{"compound": "cubic Pt7Cu", "space_group": "Fm-3m, No. 225", "method": "rev-vdW-DF2", "remark": "without LO-TO splitting", "top optical phonon [cm-1]": 208}
{"compound": "monoclinic YScHfSe5", "space_group": "C2/m, No. 12", "method": "r2SCAN+rVV10", "energy of formation [eV/atom]": -1.9}
{"compound": "orthorhombic LaPt", "space_group": "Cmcm, No. 63", "method": "optB88-vdW", "energy of formation [eV/atom]": -1.3, "observed": "formation enthalpy -199 kJ/mol (298 K, high temperature calorimetry)"}
{"compound": "corundum-type Mg4Ta2O9", "space_group": "P-3c1, No. 165", "system": "magnesium self-interstitial, in the growth that favours it most", "method": "r2SCAN with HSE06 band edges", "remark": "further charges may be stable", "formation energy with Fermi level at valence band top (charge +2) [eV]": -6.61, "formation energy with Fermi level at valence band top (charge +1) [eV]": -1.61, "formation energy with Fermi level at valence band top (charge 0) [eV]": 3.62}